{"formula": "intermetallic CuAl₂", "sg": "P3̄m1, #164", "xc": "EAM (force field)", "remark": "doubtful: it relaxed to a cell whose proportions differ from the given one's by over 8%", "cell volume [Å³]": 45.46, "number of atoms in the cell": 3, "volume per atom [Å³]": 15.15}
{"formula": "L12 PdFe₃", "xc": "GGA-PBE", "cell volume [Å³]": 52.09, "number of formula units Z": 1}
{"formula": "ZrTaNb4N6", "sg": "P-6m2", "xc": "GAM", "cell volume [Å³]": 131.5, "number of formula units Z": 1}
{"formula": "intermetallic NiRh₃Zn₄", "sg": "P4/mmm, #123", "xc": "r²SCAN", "cell volume [Å³]": 103.0, "number of atoms in the cell": 8, "volume per atom [Å³]": 12.88}
{"formula": "YPt₃B₂ (yttrium platinum boride)", "sg": "P6/mmm, #191", "xc": "BEEF-vdW", "cell volume (Z = 1) [Å³]": 86.14}
{"formula": "Fe₂KSbO₅", "sg": "P2/c, #13", "xc": "r²SCAN+U", "cell volume (18 atoms) [Å³]": 271.8, "volume per atom [Å³]": 15.10}
{"formula": "Al₂BP₃", "sg": "Pm, #6", "xc": "GGA-PBE", "cell volume (Z = 2) [Å³]": 210.9}
{"formula": "CsPtF6", "sg": "R-3m", "xc": "PET-MAD-S 1.6 (machine-learned potential)", "cell volume (hexagonal axes, Z = 3) [Å³]": 441.0, "volume per atom [Å³]": 18.38}